Simulation summary

When RbNaCN₂ in No. 13 is calculated with HSE06, the calculated least direct gap is 4.45 eV and the calculated band gap with spin-orbit coupling is 4.19 eV.
When HgCdSe₂ in No. 8 is calculated with GW (G0W0 from HSE06), the calculated least direct gap is 0.85 eV, the quasiparticle weight at valence top is 0.74, the quasiparticle weight at conduction bottom is 0.77, the calculated band gap with spin-orbit coupling is 0.76 eV and the calculated least direct gap with spin-orbit coupling is 0.76 eV.